First-principles data

MnInTaO6 in P42nm by r²SCAN+U and HSE06 (remark: signs depend on the cell's orientation) => piezoelectric coefficient d15 -3.4 pC/N, piezoelectric coefficient d31 -0.9 pC/N, piezoelectric coefficient d33 0.5 pC/N
MgFe2O4 in P2/m by r²SCANh => calculated largest spacing between adjacent energy levels near the Fermi level 3.596 eV, calculated HOMO-LUMO gap 3.596 eV, largest on-site spin moment 3.744 Bohr magnetons [experiment: MgFe2O4 (spinel, Fd-3m): ordered moment = 3.89 μB (for Fe, Fe3+ on tetrahedral A site, 14 mol% Mg on A sites, neutron diffraction)]
tetragonal PbTiO₃(100)/ScPtSb(100) stack by r²SCAN+rVV10 with HSE06 band edges => valence band offset Ev(PbTiO₃) − Ev(ScPtSb) -2.89 eV, conduction band offset Ec(PbTiO₃) − Ec(ScPtSb) -0.81 eV
amorphous O₀.₅₇₁₄In₀.₁₄₂₉Ga₀.₁₄₂₉Zn₀.₁₄₂₉, substitutional Pb on the Ga site, mean over sites, Fermi level at the valence band's top, against fcc Pb and α-Ga by r2SCAN (remark: the same calculation in HSE06 failed its lab check; a learned potential made the glass) => formation energy in charge state +1 2.39 eV, formation energy in charge state 0 3.61 eV, formation energy in charge state -1 4.53 eV
Ir3Sn7 in Im-3m, neutral Sn vacancy, site 16f at 0.16 0.16 0.16, Sn-rich by r2SCAN => E_form 0.60 eV
Mn₂Ge in P6₃/mmc, (10-10) face, terminated by half a plane of MnGe, with 2 Mn beneath by r2SCAN => work function 4.22 eV
LaAuO2 in Pnnm, +0.5% biaxial strain in the (010) plane by HSE06 => calculated electronic band gap 3.41 eV
V₄Ge₂C in Pbam by r2SCAN => mean atoms-in-molecules (AIM) charge on V 0.98 e, mean atoms-in-molecules (AIM) charge on Ge -1.01 e, mean atoms-in-molecules (AIM) charge on C -1.88 e
CuAu-ordered GaAlAs₂, substitutional Mg on the Al site, in the growth that favours it most by r²SCAN with HSE06 band edges => energy of defect formation with the Fermi level at the gap centre 0.36 eV
LaCuMgS₃ in P2₁/m by r2SCAN => distance between the nearest copper and sulfur atoms 2.31 angstrom, distance between the nearest magnesium and sulfur atoms 2.54 angstrom, distance between the nearest lanthanum and sulfur atoms 2.89 angstrom
Rb₄KAg₃F₁₂ in I4/mmm by r2SCAN => E_above_hull 9 meV per atom, crystal binding energy relative to isolated atoms 3.35 eV per atom, mass density 4.40 g cm⁻³
CaMg₂AsP in P3m1 by HSE06 => calculated lowest direct bandgap 2.80 eV, calculated band gap including spin-orbit coupling 1.97 eV
BaSn₃ in R-3m by r2SCAN => ε′(633 nm) -5.4, imaginary dielectric function ε2(633 nm) 21
NaMoTl2F6 in Fm-3m by PBEsol+SOC => magnetic moment 0.30 μB per atom
Ba₂₄W₇SeO₄₈ in Fm-3m by HSE06 => magnetic moment 0.00 μB per atom
diamond (C) by HSE06 => calculated electronic band gap 5.31 eV [experiment: band gap = 5.4 eV (diamond, 300 K)]
Al₂(SeO₃)₃ in P6₃/m by r2SCAN => E_above_hull 0.0 meV per atom, crystal binding energy relative to isolated atoms 4.57 eV per atom, mass density 3.90 g cm⁻³
LaZn2PN4 in I-42m by r2SCAN (remark: signs depend on the cell's orientation) => electro-optic tensor element r63 1.94 pm/V, electro-optic tensor element r41 1.39 pm/V
Sr₄AlTaO₈ in Cmmm by r2SCAN => E_above_hull 0.0 meV per atom, crystal binding energy relative to isolated atoms 6.23 eV per atom, mass density 6.02 g cm⁻³, SOC-corrected formation energy -3.264 eV per atom
Li₃Y₃HfSe₈ in R-3m by r2SCAN => electron band mass 0.59 m0
ScFe2CP in Cmcm by r2SCAN => B0 146 GPa
Sc2Cu3Ga in Fmmm by r2SCAN => volume per atom 15.8 A^3/atom
TbFe3(BO3)4 in P3121 by r²SCAN+U shifted to the HSE06 gap => long-wavelength index of refraction 1.93, optical permittivity ε_opt 3.71, refractive index at 589 nm 1.98, zero-frequency electronic birefringence Δn(0) 0.079, double refraction for 589 nm light 0.088, Vd 22
MnTa₂Se₄ in C2/m, at 300 K by r2SCAN (remark: metallic, and in good metals electrons carry most of the heat; the lattice part leaves out scattering by electrons, so may be too high) => lattice thermal conductivity along the a axis within a single 100 nm grain 1.4 W/m·K, lattice thermal conductivity along the b axis within a single 100 nm grain 3.3 W/m·K, κL ∥ c (within one 100 nm grain) 2.4 W/m·K